Calculated properties

Q: What does r2SCAN+U give for CrSiF6(010) (P-1, #2) (F-terminated, with 2 F beneath)?
A: The mean in-plane tensile surface stress is 0.4 N/m.

Task: estimate the r2SCAN + spin-orbit coupling result for C13H12N4O2 (P2_1/m, #11).
Answer: spin splitting ΔEVB 0.00 meV, valence-band linear Rashba/Dresselhaus spin-splitting coefficient 0.00 eV Å, conduction-band spin splitting 0.00 meV and conduction-band spin-splitting coefficient α 0.00 eV Å

Q: What does r2SCAN + spin-orbit coupling give for Cr2Fe3Ge2 (R3m, #160)?
A: The net spin magnetization is 0.98 T.

Task: estimate the r2SCAN+rVV10 result for Ag3SnSe2S2 (C2, #5).
Answer: Re εr at 633 nm wavelength 6.1 and Im(ε) at 633 nm 2.0

Q: What does DFT-r2SCAN give for K3Rh(C2O4)2Cl2·4H2O (C2/m, #12) (remark: without LO-TO splitting)?
A: The highest Γ-point phonon frequency is 3719 1/cm.

Task: estimate the DFT-r2SCAN result for Nb2CrRu (Fm-3m) (remark: doubtful).
Answer: average electron speed at the Fermi level 4.049 10⁵ m/s

Q: What does DFT-PBEsol give for RuPd5Pt3 (Imm2, #44) (remark: doubtful)?
A: The N(E) within ~0.4 eV of EF is 1.491 states/eV per atom, the largest local spin magnetic moment μ_spin is 1.120 μB and the energy of mixing ΔE_mix (reference states: RuPt8 and RuPd8, both in space group I4/mmm) is -20.56 meV per atom.

Task: estimate the r2SCAN+rVV10 shifted to the HSE06 gap result for SbH4PO4F6 (C2/c, #15).
Answer: long-wavelength index of refraction 1.46, ε_inf 2.13, RI at 589 nm 1.47, Δn (long-wavelength limit) 0.016, Δn at 589 nm 0.016 and Abbe coefficient 90

Task: estimate the r2SCAN + spin-orbit coupling result for valence-band holes in SrIn2 (P6_3/mmc, #194) (remark: The undoped crystal's own electrons and holes change the coefficient by 10 μV/K or more up to 10²⁰ per cm³ at 300 K, up to 10²⁰ at 600 K and up to 10²⁰ at 900 K, and the second set's often at heavier doping and lower temperature too. Those values, of which some even have their sign reversed, hang on the overlap, and on giving electrons and holes the same relaxation time. r2SCAN can close a real gap. HSE06 gives these bands no gap).
Answer: Seebeck coefficient (1e+18 cm⁻³ doping, 600 K) -44 uV/K, Seebeck coefficient (1e+19 cm⁻³ doping, 600 K) -44 uV/K, Seebeck coefficient (1e+20 cm⁻³ doping, 600 K) -35 uV/K and Seebeck coefficient (1e+21 cm⁻³ doping, 600 K) 32 uV/K

Q: What does DFT-r2SCAN give for V2CrPt9 (P4/mmm, #123)?
A: The plasma frequency ωp is 4.04 eV, the RMS Fermi velocity is 3.24 ×10⁵ m/s, the ρ0 × λ is 11.2 ×10⁻¹⁶ Ω m², the minimum unscreened plasma frequency is 3.35 eV, the maximum plasma energy ħω_p is 4.34 eV and the product of resistivity and electron mean free path along the most favourable axis is 9.58 ×10⁻¹⁶ Ω m².

Task: estimate the r2SCAN+rVV10 result for HgSnI2 (R3m, #160).
Answer: Sn-site Vzz 0.71 ×10²¹ V/m² and (Vxx − Vyy)/Vzz at the Sn site 0.00

Q: What does DFT-r2SCAN give for CaPt4P2 (P4_2/mnm, #136)?
A: The formation energy is -0.76 eV per atom.

Q: What does DFT-r2SCAN give for Fe2RhAu (P4/mmm, #123)?
A: The Fe spin moment magnitude (with SOC) is 3.27 μB, the Rh spin moment magnitude (with SOC) is 0.81 μB, the Au spin moment magnitude (with SOC) is 0.16 μB and the net spin moment with SOC is 7.22 μB per formula unit.

Task: estimate the G0W0@r2SCAN result for KC4H4O5N2SF·H2O (P-1, #2).
Answer: theoretical spin-orbit-corrected G0W0 minimum direct gap 7.85 eV and theoretical G0W0+SOC direct–fundamental gap difference 0.02 eV

Task: estimate the r2SCAN+rVV10 result for KTaBr3Cl3 (R3m, #160).
Answer: energy above the convex hull 30 meV per atom, cohesive energy per atom 3.76 eV per atom, D_calc 3.65 g cm⁻³ and formation energy per atom including spin-orbit coupling -1.553 eV per atom

Task: estimate the LDA+U result for CuAgCdSnS2Te2 (C2, #5).
Answer: cell volume per atom 25.6 A^3/atom